[r²SCAN+rVV10] cubic CuI(100)/GaSb(100) interface, coincidence cell 2: minimum distance across the interface = 2.48 Å
[r²SCAN+rVV10] BaAu2P4(001)/Cu2HgGeS4(001) interface: minimum interfacial distance = 2.24 Å
[r²SCAN+rVV10] TaNi2(110)/Ge(111) interface: minimum interfacial distance = 2.35 Å, interfacial dipole shift = 0.01 eV
[r²SCAN+rVV10] PrPt2(110)/CuAlSe2(110) interface: minimum interfacial distance = 2.46 Å, interfacial dipole shift = -1.79 eV
[r²SCAN+rVV10] Fm-3m Ca(100) on I-42d CuPN2(101): minimum interfacial distance = 2.24 Å, interfacial dipole shift = -1.85 eV
[r²SCAN+rVV10] ScB2(10-11)/Y2O3(110) interface: minimum interfacial distance = 1.51 Å, interfacial dipole shift = 2.03 eV
[r²SCAN+rVV10] Cr2AlC(0001)/CsAu(110) interface: minimum interfacial distance = 2.66 Å, interfacial dipole shift = 2.50 eV
[r²SCAN+rVV10] LaRh2(100)/Ba2OTe(001) interface: minimum interfacial distance = 2.67 Å, interfacial dipole shift = 1.62 eV
[r²SCAN+rVV10] Pm-3m HfRu(111) on R-3m CdCl2(0001): minimum interfacial distance = 2.48 Å, interfacial dipole shift = -0.250 eV
[r²SCAN+rVV10] V2AlC(10-10)/SrSe(100) interface: minimum interfacial distance = 2.55 Å, interfacial dipole shift = 1.55 eV
[r²SCAN+rVV10] BeS(110)/SiO2(110) [I-42d] interface: minimum interfacial distance = 1.47 Å
[r²SCAN+rVV10] TiB2(10-11)/Tm2O3(110) interface: minimum interfacial distance = 1.52 Å, interfacial dipole shift = 2.38 eV